DFT results

DD-RSH-CAM gives Zn at the Li position in orthorhombic Li2O (lithium oxide) (Pnma) (site 4c at 0.14 0.25 0.58) a transition level (+/−) above Ev of 6.67 eV, a transition level (+/−) below Ec of 3.05 eV, a double acceptor level (−/2−) above Ev of 6.98 eV, a double acceptor level (−/2−) below Ec of 2.74 eV, a triple acceptor level (2−/3−) above Ev of 7.48 eV and a triple acceptor level (2−/3−) below Ec of 2.24 eV.

PBE0 gives a defect pair of Na at the Mg position and B at the Mg position in MgO (magnesium oxide) a donor level (+/0) above Ev of 0.70 eV, an acceptor level (0/−) above Ev of 6.73 eV and a double acceptor level (−/2−) above Ev of 6.81 eV.

hybrid DFT (HSE06) gives Fe at the Ge position in monoclinic Ba2GeO4 (barium orthogermanate) (P2_1/c) a double acceptor level (−/2−) above Ev of 5.10 eV and a double acceptor level (−/2−) below Ec of 0.72 eV.

DD-RSH-CAM gives interstitial H in InAsSe3 (C2/m) a transition level (+/−) above Ev of 0.91 eV and a transition level (+/−) below Ec of 0.30 eV.

r²SCAN with HSE06 band edges gives Ni on Mg's site in Bi2Mg4O9 (P-3c1) (site 4d at 1/3 2/3 0.02) a double donor level (2+/+) above Ev of 1.41 eV, a double donor level (2+/+) below Ec of 1.44 eV, a donor level (+/0) above Ev of 1.75 eV and a donor level (+/0) below Ec of 1.10 eV.

r²SCAN with HSE06 band edges predicts that Al at the Si position in hexagonal SrSnSi3O9 (P-6c2) (remark: further charges may be stable) has an acceptor level (0/−) above Ev of 1.97 eV and an acceptor level (0/−) below Ec of 3.76 eV.

r²SCAN with HSE06 band edges gives N on O's site in SrCa3O4 (Pm-3m) (site 1b at 0.5 0.5 0.5) a donor level (+/0) above Ev of 0.92 eV, a donor level (+/0) below Ec of 4.11 eV, an acceptor level (0/−) above Ev of 2.12 eV and an acceptor level (0/−) below Ec of 2.91 eV.

hybrid DFT (HSE06) predicts that F vacancy in CdSnF6 (R-3) has a transition level (+/−) above Ev of 4.93 eV and a transition level (+/−) below Ec of 1.32 eV.

hybrid DFT (HSE06) predicts that a native O interstitial in monoclinic strontium metaniobate (remark: further charges may be stable) has a transition level (0/2−) above Ev of 2.69 eV and a transition level (0/2−) below Ec of 1.84 eV.

r²SCAN+rVV10 with HSE06 band edges predicts that Sn vacancy in PbSnTe2 (R3m) has an acceptor level (0/−) above Ev of 0.01 eV, an acceptor level (0/−) below Ec of 0.52 eV, a double acceptor level (−/2−) above Ev of 0.02 eV and a double acceptor level (−/2−) below Ec of 0.50 eV.

hybrid DFT (HSE06) predicts that an O vacancy in monoclinic BaPd(SO4)2 (C2/m) (site 8j at 0.0 0.26 0.31) (remark: further charges may be stable) has an acceptor level (0/−) above Ev of 2.83 eV and an acceptor level (0/−) below Ec of 0.50 eV.

r²SCAN with HSE06 band edges predicts that F at the O position in triclinic ordered Hf0.875Ti0.125O2 (P1) (site 1a at 0.35 0.71 0.39) (remark: further charges may be stable) has a donor level (+/0) above Ev of 3.71 eV and a donor level (+/0) below Ec of 1.03 eV.

DD-RSH-CAM gives Br at the Te position in monoclinic InSiTe3 (C2/m) (site 8j at 0.24 0.17 0.74) (remark: further charges may be stable) a donor level (+/0) above Ev of 1.19 eV and a donor level (+/0) below Ec of 0.03 eV.

r²SCAN with HSE06 band edges predicts that O vacancy in Bi2MgO4 (C2/m) (site 4i at 0.38 0 0.55) (remark: further charges may be stable) has a transition level (2+/0) above Ev of 2.52 eV and a transition level (2+/0) below Ec of 0.71 eV.

hybrid DFT (HSE06) gives a defect pair of F at an interstitial site and B at the Ga position in GaN (gallium nitride) (remark: B_Ga–F_i(+1) can rearrange into a lower defect; B_Ga–F_i can rearrange into a lower defect; the host may rearrange around B_Ga–F_i(+1)) a donor level (+/0) above Ev of 0.83 eV and a donor level (+/0) below Ec of 2.37 eV.

DD-RSH-CAM gives interstitial H in SrCa2O3 (P-3m1) a transition level (+/−) above Ev of 4.72 eV and a transition level (+/−) below Ec of 1.93 eV.

r²SCAN with HSE06 band edges gives antisite Rh on the Cu sublattice in 3R-CuRhO2 (remark: further charges may be stable) a donor level (+/0) above Ev of 0.75 eV, a donor level (+/0) below Ec of 1.50 eV, an acceptor level (0/−) above Ev of 1.51 eV and an acceptor level (0/−) below Ec of 0.74 eV.

r²SCAN with HSE06 band edges gives H at an interstitial site in monoclinic Ga4TiO8 (C2/m) (remark: further charges may be stable) a donor level (+/0) above Ev of 3.50 eV and a donor level (+/0) below Ec of 0.76 eV.

hybrid DFT (HSE06) predicts that C at the O position in orthorhombic BaTi4O9 (barium tetratitanate) (Pmmn) (site 2b at 0.25 0.75 0.16) (remark: further charges may be stable) has a transition level (4+/2−) above Ev of 3.33 eV and a transition level (4+/2−) below Ec of 1.11 eV.

hybrid DFT (HSE06) gives Li at the Cd position in rhombohedral ordered Mg0.2Cd0.8S (R3m) (site 3a at 0 0 0.8) a transition level (+/−) above Ev of 0.43 eV and a transition level (+/−) below Ec of 1.95 eV.

hybrid DFT (HSE06) gives interstitial Cu in Pd3P2S8 (P-3m1) a donor level (+/0) above Ev of 2.09 eV and a donor level (+/0) below Ec of 0.51 eV.

hybrid DFT (HSE06) gives Cl at the O position in orthorhombic Ba2Y(CO3)2F3 (Pbcn) (site 8d at 0.09 0.48 0.89) (remark: further charges may be stable) a transition level (+/−) above Ev of 4.11 eV and a transition level (+/−) below Ec of 3.25 eV.

hybrid DFT (HSE06) gives B at the C position in monoclinic C22H14 (pentacene) (P2_1) (site 2a at 0.18 0.66 0.23) an acceptor level (0/−) above Ev of 1.13 eV and an acceptor level (0/−) below Ec of 1.83 eV.

hybrid DFT (HSE06) predicts that Cl on O's site in LaLuO3 (Pnma) (site 4c at 0.45 0.25 0.62) (remark: further charges may be stable) has a transition level (+/−) above Ev of 5.77 eV and a transition level (+/−) below Ec of 0.60 eV.